First-principles data

r2SCAN predicts that NiThSe (No. 194) has a magnetic moment of 0.00 μB per formula unit.
r2SCAN gives RbBa3NbO6 (R-3c) a magnetic moment of 0.00 μB per formula unit.
optB86b-vdW+SOC predicts that MnRu₂As (No. 225) (remark: other calculations of this phase find no net moment) has a magnetic moment of 3.91 μB per formula unit.
r2SCAN gives LaAlH6 (R-3m) a magnetic moment of 0.00 μB per formula unit.
optB86b-vdW predicts that Rb₃Cl₂ (No. 166) has a magnetic moment of 0.00 μB per formula unit.
r2SCAN gives Na₃Sc(BO₃)₂ (No. 147) a magnetic moment of 0.00 μB per formula unit.
r2SCAN-L predicts that Sn2MnReO6 (Fm-3m) (remark: doubtful; another spin order may be lower) has a magnetic moment of 1.55 μB per formula unit.
r2SCAN predicts that BaLaAu2Zn (Pmmn) has a magnetic moment of 0.00 μB per formula unit.
r2SCAN+rVV10 gives C₁₆H₂₄MnN₆O₁₀S₄ (No. 2) a magnetic moment of 5.00 μB per formula unit.
HSE06 gives NaAuO₂ (No. 12) a magnetic moment of 0.00 μB per formula unit.
PBEsol predicts that Pb2WReO6 (Fm-3m) has a magnetic moment of 0.26 μB per formula unit.
r2SCAN gives AcPtSi (P63/mmc) a magnetic moment of 0.00 μB per formula unit.
HSE06 predicts that Th₇Rh₃ (No. 186) has a magnetic moment of 0.00 μB per formula unit.
r2SCAN+rVV10 gives Sb₃Te₂ (No. 164) a magnetic moment of 0.00 μB per formula unit.
r2SCAN+U gives Li₂FeO₄ (No. 148) (remark: the magnetic order is undecided) a magnetic moment of 2.00 μB per formula unit.
r2SCAN gives CaRuGe₃ (No. 223) a magnetic moment of 0.00 μB per formula unit.